Calculated properties

DFT-r2SCAN run on WTaSc2C4 (P2/m, #10) finished: elastic constant C11 = 534 GPa, elastic constant C12 = 122 GPa, elastic constant C13 = 129 GPa, elastic constant C22 = 533 GPa, elastic constant C23 = 130 GPa, elastic constant C33 = 494 GPa